{"compound": "AlSb/In0.5Al0.5As0.5Sb0.5 heterojunction, strained to AlSb (001)", "method": "HSE06 + spin-orbit coupling", "electron barrier from the first layer into the second [eV]": -0.612, "hole barrier from the first layer into the second [eV]": 0.022, "calculated first layer's gap [eV]": 1.543, "calculated second layer's gap [eV]": 0.953}